Ca2Pt3In [R-3m] by DFT-r2SCAN → nearest-neighbour Pt–In distance 2.71 angstrom, nearest-neighbour Ca–Pt distance 3.18 angstrom
YSc$_{2}$Cu$_{2}$ [P4/mbm] by DFT-r2SCAN → first-neighbor distance r(Cu–Cu) 2.58 angstrom, nearest-neighbour Sc–Cu distance 2.79 angstrom, nearest-neighbour Y–Cu distance 2.99 angstrom
Sc$_{6}$Rh$_{2}$Ga [Immm] by DFT-r2SCAN → nearest-neighbour Sc–Rh distance 2.54 angstrom, nearest-neighbour Sc–Ga distance 2.88 angstrom
Ag3RhBr2F6 [C2/m] by DFT-r2SCAN → nearest-neighbour Rh–F distance 1.90 angstrom, nearest-neighbour Ag–F distance 2.49 angstrom, nearest-neighbour Ag–Br distance 2.56 angstrom
AgSn2Sb2 [C2/m] by r2SCAN+rVV10 → nearest-neighbour Sn–Sb distance 2.94 angstrom, nearest-neighbour Ag–Sb distance 2.97 angstrom
Zr$_{4}$GaGe [I422] by DFT-r2SCAN → nearest-neighbour Ga–Ge distance 2.71 angstrom, nearest-neighbour Zr–Ga distance 2.87 angstrom
KHgCrCl$_{6}$ [P$\bar{3}$1c] by r2SCAN+U+rVV10 → nearest-neighbour Cr–Cl distance 2.36 angstrom, nearest-neighbour Hg–Cl distance 2.67 angstrom, nearest-neighbour K–Cl distance 3.07 angstrom
Mg$_{2}$Zr$_{3}$TiC$_{2}$ [P3m1] by DFT-r2SCAN → nearest-neighbour Ti–C distance 2.15 angstrom, nearest-neighbour Zr–C distance 2.27 angstrom, nearest-neighbour Mg–Ti distance 3.20 angstrom, first-neighbor distance r(Mg–Mg) 3.28 angstrom
Na2CuFeF7 [C2/c] by r2SCAN+U → nearest-neighbour Cu–F distance 1.88 angstrom, nearest-neighbour Fe–F distance 1.93 angstrom, nearest-neighbour Na–F distance 2.14 angstrom
Ta$_{2}$Nb$_{6}$W [P$\bar{1}$] by DFT-r2SCAN → first-neighbor distance r(Nb–Nb) 2.79 angstrom, nearest-neighbour Nb–W distance 2.79 angstrom, nearest-neighbour Ta–Nb distance 2.84 angstrom
MgNb$_{2}$S$_{4}$ [Pnnm] by DFT-r2SCAN → nearest-neighbour Nb–S distance 2.48 angstrom, nearest-neighbour Mg–S distance 2.52 angstrom
CrNi7 [P-6m2] by DFT-r2SCAN → first-neighbor distance r(Ni–Ni) 2.42 angstrom, nearest-neighbour Cr–Ni distance 2.49 angstrom
FrCa(CO$_{3}$)F [P$\bar{6}$2m] by DFT-r2SCAN → nearest-neighbour C–O distance 1.29 angstrom, nearest-neighbour Ca–F distance 2.31 angstrom, nearest-neighbour Fr–O distance 3.13 angstrom
CsBSe$_{3}$ [P2$_{1}$/c] by r2SCAN+rVV10 → nearest-neighbour B–Se distance 2.04 angstrom, nearest-neighbour Cs–Se distance 3.57 angstrom
Ca3Mg2Ag7 [R-3m] by DFT-r2SCAN → nearest-neighbour Mg–Ag distance 2.80 angstrom, first-neighbor distance r(Ag–Ag) 2.82 angstrom, nearest-neighbour Ca–Ag distance 3.27 angstrom, nearest-neighbour Ca–Mg distance 3.33 angstrom
ZrNiPt [Cmcm] by DFT-r2SCAN → nearest-neighbour Ni–Pt distance 2.61 angstrom, nearest-neighbour Zr–Ni distance 2.61 angstrom